According to PBEsol+DMFT, CoRu₆ in R3̄m has a Sommerfeld coefficient γ of 28.987 mJ/(mol K²).